r2SCAN run on palmierite-type barium orthovanadate, self-localized hole finished: E_trap = 0.68 eV, energy level above the valence band maximum = 2.14 eV, energy cost of the lattice distortion = 1.46 eV, hopping barrier = 0.12 eV
r2SCAN+U run on FrCuVF6 in Imma, no. 74 finished: distance to the convex hull = 0.0 meV/atom, D_calc = 5.27 g cm⁻³, SOC-corrected formation energy = -2.766 eV atom⁻¹
HSE06 run on BaGa2As2 in P2_1/c, no. 14 finished: calculated band gap = 1.7 eV
HSE06 run on beta-barium orthotitanate, barium-site vacancy, on the 4e position, fractional coordinates 0.31, 0.16, 0.07 (remark: further charges may be stable) finished: double donor level (2+/+) above Ev = 0.58 eV, double donor level (2+/+) below Ec = 5.18 eV, donor level (+/0) above Ev = 0.91 eV, donor level (+/0) below Ec = 4.85 eV, transition level (0/2−) above Ev = 1.14 eV, transition level (0/2−) below Ec = 4.62 eV
RS-DDH run on Ag4Au2TaNbS8 in P-4m2, no. 115, (001) in-plane biaxial strain of -2% finished: calculated smallest direct gap = 2.938 eV
HSE06 run on GdO2(11-1) surface in C2/m, no. 12, O termination above O and Gd, from the bulk band edges finished: surface ionisation energy = 6.6 eV
PET-OMAD-S (machine-learned potential) run on ScAgTe2 in P-421m finished: mean atomic volume = 25 Å³/atom
PBEsol run on W2MnB4 in Immm, no. 71 finished: D_calc = 12.12 g cm⁻³, E_hull (compound itself excluded from the hull) = 132 meV/atom, N(EF) = 0.42 per eV per atom
HSE06 run on SnSi9 in Imm2 finished: calculated band gap = 0.7 eV
r2SCAN run on ordered Mg2.5Zn0.5In in I4/mmm, no. 139 finished: volume-normalised absorption cross-section of a small spherical particle in water over 400–700 nm = 5.4 μm²/μm³, volume-normalised absorption cross-section of a small spherical particle in water over 700–1350 nm = 1.6 μm²/μm³
r2SCAN run on PdAsS in Pca2_1, no. 29 finished: avg. Bader vol. (Pd) = 16.5 Å³, avg. Bader vol. (As) = 17.8 Å³, avg. Bader vol. (S) = 19.5 Å³
r2SCAN run on ordered Cd0.5Zn0.5O in P2, no. 3, yttrium replacing zinc (site 2 of 2), 1/6 substitution finished: unit-cell parameter a = 4.978 Å, unit-cell edge length b = 4.928 Å, lattice parameter c = 7.542 Å, doped-site bond distance d_avg, averaged over the 4 nearest neighbours = 2.141 Å, change in cell volume per atom = 4.216 %
r2SCAN+U+rVV10 run on VNICl3 in P-1, no. 2, temp. 300 K finished: 3rd-order/2nd-order force ratio in percent for thermal displacements with classical statistics = 16, Γ_4ph as a percentage of Γ_total for heat-carrying phonons = 11, percentage contribution of tunneling to thermal conductivity = 9
r2SCAN+rVV10 run on BiSc3S6(100) surface in P2_1/m, no. 11 finished: surface energy per unit area = 0.6 J m⁻²
rev-vdW-DF2 run on TiMoAl in P6_3/mmc, no. 194 finished: N(E) within ~0.2 eV of EF = 0.579 states/eV per atom
GW (G0W0 from r2SCAN) run on tetragonal lead titanate in P4mm, no. 99 finished: calculated minimum vertical gap between the valence and conduction bands = 4.30 eV, spectral weight of the quasiparticle peak at the VBM = 0.77, quasi-particle pole strength at the conduction band bottom = 0.74, calculated energy gap including spin-orbit interaction = 3.48 eV, calculated min. direct gap (incl. SOC) = 4.01 eV
r2SCAN run on Rb3Re2O8 in R-3m finished: D(EF) with spin-orbit interaction = 0.55 per eV per atom
HSE06 run on SbNbO4 in Cmc2_1, no. 36, (001) in-plane biaxial strain of +1.6% finished: min. optical phonon freq. at Γ (imag. as negative) = 58.53 1/cm
r2SCAN run on Ca2IrC2 in P-3m1, no. 164 finished: percentage of solar radiation absorbed by an opaque slab = 60 %, luminous transmittance of a 10 nm thick film = 52 %, hyperbolic bandwidth = 0.00 eV, interband ε2 averaged over 800–2500 nm = 8.6
PBEsol run on Bi4As2Se3O in Cm, no. 8 finished: min. optical phonon freq. at Γ (imag. as negative) = 12.09 1/cm
HSE06 run on Ti8Mo2CoNi in I4/mmm (remark: doubtful: it includes the strain energy of another functional's geometry) finished: ΔEf = 0.0 eV atom⁻¹
r2SCAN+rVV10 run on K3OI in Pm-3m, at 300 K finished: frequency at 50% cumulative lattice thermal conductivity = 51 1/cm, frequency at 90% cumulative lattice thermal conductivity = 189 1/cm
r2SCAN run on MoIr3 in Pmmn finished: Drude plasma energy ħΩ_p = 4.66 eV, root-mean-square Fermi velocity = 4.39 ×10⁵ m/s, electrical resistivity times electron MFP = 10.8 ×10⁻¹⁶ Ω m², smallest principal plasma frequency = 4.54 eV, largest principal value of ωp = 4.82 eV, ρλ product along the best axis = 10.4 ×10⁻¹⁶ Ω m²
r2SCAN with HSE06 band edges run on Mg3HgS4 in P-43m, interstitial S, in the growth that favours it most (remark: further charges may be stable) finished: formation energy at the VBM for charge state +4 = 0.52 eV, formation energy at the VBM for charge state +3 = 0.27 eV, formation energy at the VBM for charge state +2 = -0.11 eV, formation energy at the VBM for charge state +1 = 0.70 eV, formation energy at the VBM for charge state 0 = 1.45 eV, formation energy at the VBM for charge state -2 = 7.45 eV
r2SCAN run on CsH2AsO4 in Fdd2 finished: elastic constant C44 = 6.7 GPa, elastic constant C55 = 7.0 GPa, elastic constant C66 = 29.9 GPa
r2SCAN+D3(BJ) run on K2Cu3Se4O12 in P-1, no. 2 finished: calculated max. energy gap near EF = 2.073 eV, calculated gap between the highest occupied and lowest unoccupied levels = 0.982 eV
r2SCAN run on KBeCrS3 in Cmcm, no. 63 finished: ΔEf = -1.2 eV atom⁻¹
r2SCAN run on Pd3AuBi2Sb6 in R-3, 121Sb Mössbauer spectrum finished: Sb isomer shift relative to InSb = -1.44 mm/s, nuclear quadrupole coupling constant of antimony = 3.38 mm/s, EFG tensor eigenvalue Vzz for Sb = -7.70 ×10²¹ V/m², ηQ(Sb) = 0.91
r2SCAN+rVV10 run on CrP2Se6 in R3, no. 146 finished: elastic constant C11 = 66.3 GPa, elastic constant C12 = 26.8 GPa, elastic constant C13 = 6.0 GPa, elastic constant C33 = 26.4 GPa, elastic constant C44 = 6.8 GPa, elastic constant C14 = 0.2 GPa
HSE06 run on K2Sn3Te5 in C2/m, no. 12 finished: calculated smallest direct gap = 0.615 eV
r2SCAN+rVV10 run on C10H8Cl2N2OSV in P-1 finished: calculated minimum vertical gap between the valence and conduction bands = 1.80 eV
HSE06 run on amorphous Hf33.33O66.67 (at.%), titanium interstitial, site average (remark: this method missed its lab check; a learned potential made the glass) finished: Et − EV, vertical transition +4 → +3 = 4.07 eV, unrelaxed charge transition level, energy below E_CBM, +4 → +3 in the +4 geometry = 1.59 eV, Et − EV, vertical transition +3 → +4 = 1.51 eV, unrelaxed charge transition level, energy below E_CBM, +3 → +4 in the +3 geometry = 4.15 eV, Et − EV, vertical transition +3 → +2 = 4.89 eV, unrelaxed charge transition level, energy below E_CBM, +3 → +2 in the +3 geometry = 0.81 eV